Simulation summary

## Y2Rh5B4 (Fmmm)
r2SCAN meta-GGA results
computed band gap: 0.0 eV

## KBa2AsO (P4/mmm)
r2SCAN+rVV10 shifted to the HSE06 gap results
computed absorption threshold measured from the band-gap energy: 0.04 eV
photon energy hν at the 10 per micron onset of direct absorption: 2.41 eV
coefficient of direct absorption for 589 nm light: 6.5 per μm
η_max of an ideal 0.5 μm thick solar cell (direct transitions only): 29.6 %